First-principles data

Be2SnSiP4 (space group No. 82), temperature: 600 K; r²SCAN; lattice contribution to the thermal conductivity along a within one grain of size 100 nm: 8.1 W/m·K; b-axis lattice thermal conductivity of a single 100 nm grain: 8.1 W/m·K; c-axis lattice thermal conductivity of a single 100 nm grain: 6.2 W/m·K
Na2Cu3Ge4O12 (space group No. 2), temperature: 300 K; r²SCAN; lattice contribution to the thermal conductivity along a within one grain of size 100 nm: 3.0 W/m·K; b-axis lattice thermal conductivity of a single 100 nm grain: 1.9 W/m·K; c-axis lattice thermal conductivity of a single 100 nm grain: 2.4 W/m·K
olivine Fe2GeS4, temperature: 600 K; r²SCAN; lattice contribution to the thermal conductivity along a within one grain of size 100 nm: 0.84 W/m·K; b-axis lattice thermal conductivity of a single 100 nm grain: 1.1 W/m·K; c-axis lattice thermal conductivity of a single 100 nm grain: 1.4 W/m·K
MnPt3O8 (space group R-3m), at 300 K; r²SCAN+rVV10; lattice contribution to the thermal conductivity along a within one grain of size 100 nm: 46 W/m·K; b-axis lattice thermal conductivity of a single 100 nm grain: 46 W/m·K; c-axis lattice thermal conductivity of a single 100 nm grain: 2.2 W/m·K
beta-Li3PO4, temperature: 300 K; r²SCAN; lattice contribution to the thermal conductivity along a within one grain of size 100 nm: 10 W/m·K; b-axis lattice thermal conductivity of a single 100 nm grain: 7.7 W/m·K; c-axis lattice thermal conductivity of a single 100 nm grain: 13 W/m·K
GaRuO4 (space group No. 14), temperature: 300 K; r²SCAN; lattice contribution to the thermal conductivity along a within one grain of size 100 nm: 10 W/m·K; b-axis lattice thermal conductivity of a single 100 nm grain: 9.4 W/m·K; c-axis lattice thermal conductivity of a single 100 nm grain: 10 W/m·K
2H-AlP, temperature: 300 K; r²SCAN; lattice contribution to the thermal conductivity along a within one grain of size 100 nm: 33 W/m·K; b-axis lattice thermal conductivity of a single 100 nm grain: 33 W/m·K; c-axis lattice thermal conductivity of a single 100 nm grain: 33 W/m·K
BaSnO2 (space group No. 14), temperature: 300 K; r²SCAN; lattice contribution to the thermal conductivity along a within one grain of size 100 nm: 1.1 W/m·K; b-axis lattice thermal conductivity of a single 100 nm grain: 1.1 W/m·K; c-axis lattice thermal conductivity of a single 100 nm grain: 1.2 W/m·K